Formula	Space group	Case	Method	Remark	Result
Y2PtCu3Ge4	P-4m2	-	DFT (r2SCAN)	-	principal EFG component Vzz at the Y site 1.40 ×10²¹ V/m²; Y quadrupolar asymmetry parameter ηQ 0.06
BPS4	I-4	-	the study of doping limits (r2SCAN+rVV10, against HSE06's band edges)	-	p-type Fermi level limit above Ev 0.44 eV; CBM energy minus n-type Fermi-level pinning energy 0.85 eV
MgCeTlBr6	P-31c, #163	-	hybrid DFT (HSE06)	-	maximum absolute local magnetic moment on Ce (atomic-sphere integration) 0.99 μB
CuPdLa2Ge2	P-6m2, #187	pressurized to 1.5 GPa	DFT (r2SCAN)	-	lowest zone-centre optic mode frequency (negative when imaginary) 37.81 1/cm
CoAl2	Fm-3m	-	hybrid DFT (HSE06)	-	lowest zone-centre optic mode frequency (negative when imaginary) 271.0 1/cm
Al11O15N	P1	Mg on Al's site, site 1a at 0.53 0.0 0.48	r2SCAN with HSE06 band edges	-	PL band width W(300 K) for electron capture by the 0 state 0.83 eV
wurtzite GaN	P63mc, #186	Sc atom occupying a Ga lattice site complexed with interstitial Be (Sc_Ga–Be_i)	DFT (r2SCAN)	-	Eb ((Sc_Ga-Be_i)^{2+} from Sc_Ga^{0} + Be_i^{2+}, positive means attraction) 0.44 eV
Sc2InSe	P4/nmm	-	hybrid DFT (HSE06)	-	theoretical energy band gap 0.0 eV
C14H16B2FeO4	C2/m, #12	-	r2SCAN+rVV10 shifted to the HSE06 gap	-	real part of the refractive index for E ∥ b at 589 nm 1.69; refractive index at 589 nm for light polarized at 6° to a 1.74; principal refractive index at 589 nm (axis nearly normal to the ab plane) 1.79
ZrH2Se	R3m	-	DFT (r2SCAN)	-	energy offset between the first and second valence bands 1.48 eV
C38H32Cl4Si2	P-1, #2	-	r2SCAN+rVV10	-	principal EFG component Vzz at the Si site 3.25 ×10²¹ V/m²; Si quadrupolar asymmetry parameter ηQ 0.15
Ga4AlAsSb4	Imm2	-	PET-OMat-S (machine-learned potential)	-	θD^el 263.2 K
V2Bi4O11	P21/c, #14	-	r2SCAN shifted to the HSE06 gap	-	lowest photon energy with direct absorption coefficient α_dir ≥ 1 μm⁻¹ 3.62 eV; theoretical absorption onset relative to the band gap 0.07 eV; lowest photon energy with direct absorption coefficient α_dir ≥ 10 μm⁻¹ 3.77 eV; direct-transition absorption coefficient α(589 nm) 0.00 per μm; theoretical maximum power conversion efficiency of a 0.5 μm thick solar cell from direct absorption 0.8 %
GaSc2Sb	Cmcm, #63	-	DFT (r2SCAN)	-	formation energy from the elements -0.9 eV atom⁻¹
ZrTiIn2	P4/mmm	-	DFT (r2SCAN)	-	principal EFG component Vzz at the Zr site 3.59 ×10²¹ V/m²; Zr quadrupolar asymmetry parameter ηQ 0.01; absolute value of eQV_zz/h at the zirconium nucleus 15.3 MHz; highest zero-field quadrupole resonance frequency of the Zr nuclei 4.58 MHz; principal EFG component Vzz at the Ti site 2.32 ×10²¹ V/m²; Ti quadrupolar asymmetry parameter ηQ 0.16
Ag2ZnSiO4	I-4	-	r2SCAN + spin-orbit coupling	The undoped crystal's own electrons and holes change the coefficient by 10 μV/K or more up to 10¹⁸ per cm³ at 600 K and up to 10¹⁹ at 900 K, and the second set's often at heavier doping and lower temperature too. Those values, of which some even have their sign reversed, hang on the gap, and on giving electrons and holes the same relaxation time. r2SCAN usually makes a gap too narrow. HSE06 gives these bands a gap of 2.06 eV	intrinsic Seebeck coefficient along the a axis at 600 K -554 μV/K; intrinsic Seebeck coefficient along the a axis at 900 K -381 μV/K; c-axis Seebeck coefficient αc (undoped, T = 600 K) -648 μV/K; c-axis Seebeck coefficient αc (undoped, T = 900 K) -439 μV/K